Simulation summary

According to GGA-PBEsol, ZrIrSb (space group F-43m) (-2.4% biaxial strain in the (001) plane) has a strain energy of 21.17 meV per atom and an average in-plane stress (σxx + σyy)/2 (tensile > 0) of -6.771 GPa. At the SCAN+rVV10 level, ScGaAl2N4 (space group P-42m) (+1% biaxial strain in the (001) plane) shows a strain energy of 1.510 meV per atom and an average in-plane stress (σxx + σyy)/2 (tensile > 0) of 2.004 GPa. According to PET-OMat-S+D3(BJ) (machine-learned potential), C6HF5O (space group Cc) (-2% uniaxial strain along [100]) has a strain energy of 0.121 meV per atom and a σ_uniaxial (tensile > 0) of -0.173 GPa. At the MACE-MPA-0 (machine-learned potential) level, Ba4RhP (space group C2/m, No. 12) (biaxial ε∥ = -1.6%, (001) plane) shows a strain energy of 1.231 meV per atom and an average in-plane stress (σxx + σyy)/2 (tensile > 0) of -0.253 GPa. At the DFT-LDA level, BeCdZnSe3 (space group Imm2, No. 44) ([010] axis strained uniaxially by -3.6%) shows a strain energy of 7.573 meV per atom and a σ_uniaxial (tensile > 0) of -3.096 GPa. According to DFT-LDA, RbKBrI (space group P4/mmm) (+1.6% biaxial strain in the (110) plane, other dimensions held) has a strain energy of 2.655 meV per atom and an average in-plane stress (σxx + σyy)/2 (tensile > 0) of 0.643 GPa. According to r²SCANh, Ca2AuBi (space group Fm-3m, No. 225) (biaxial ε∥ = -2.25%, (001) plane) has a strain energy of 10.05 meV per atom and an average in-plane stress (σxx + σyy)/2 (tensile > 0) of -2.704 GPa. At the MACE-MPA-0 (machine-learned potential) level, hcp Cu (space group P63/mmc) (+4.5% biaxial strain in the (0001) plane, other dimensions held) shows a strain energy of 40.70 meV per atom and an average in-plane stress (σxx + σyy)/2 (tensile > 0) of 10.58 GPa. At the SevenNet-0+D3(BJ) (machine-learned potential) level, Ga4PAsSb2 (space group Pmm2) (+0.75% uniaxial strain along [010]) shows a strain energy of 0.234 meV per atom and a σ_uniaxial (tensile > 0) of 0.399 GPa. According to CHGNet 0.3.0 (machine-learned potential), LaAlF6 (space group Fm-3m) (-2% uniaxial strain along [110]) has a strain energy of 0.342 meV per atom and a σ_uniaxial (tensile > 0) of -0.342 GPa. At the GGA-PBEsol level, kesterite-type Cu2ZnGeTe4 ([001] axis strained uniaxially by +0.5%) shows a strain energy of 0.052 meV per atom and a σ_uniaxial (tensile > 0) of 0.227 GPa. At the PET-MAD-S 1.6 (machine-learned potential) level, BaSrHfS4 (space group Cmmm) (+0.5% biaxial strain in the (001) plane) shows a strain energy of 0.451 meV per atom and an average in-plane stress (σxx + σyy)/2 (tensile > 0) of 0.529 GPa.